- PbCdSe2 [Pmc21]: AM05 calculated direct band gap 1.890 eV
- HfZrSnS₆ [Cm], -1% (001) biaxial strain: vdW-DF3-opt1 calculated direct band gap 1.192 eV